Simulation summary

compound & symmetry & functional & bulk modulus [GPa] \\
\hline
C₁₀H₃₀N₄NiO₆ & P1̄ & r2SCAN+rVV10 & 15 \\
Pt₂SiS₆ & C2/m & r2SCAN+rVV10 & 48 \\
C₁₀H₆N₂O₄ & P1̄ & r2SCAN+rVV10 & 13 \\
WV₄Zr & F4̄3m & r2SCAN & 192 \\